According to anisotropic Eliashberg theory in PBEsol, SrCd₂Ge₂ (I4/mmm, tetragonal) has an anisotropic Eliashberg Tc of 4.7 K.
At the anisotropic Eliashberg theory in PBEsol level, SrAcTl₂ (Amm2, orthorhombic) shows an anisotropic Eliashberg Tc of 2.1 K.
At the anisotropic Eliashberg theory in PBEsol level, SrCu₂ (I4₁/amd, tetragonal) shows an anisotropic Eliashberg Tc of 0.0 K.
According to anisotropic Eliashberg theory in PBEsol, LaMgCu (P6̄2m, hexagonal) has an anisotropic Eliashberg Tc of 3.1 K.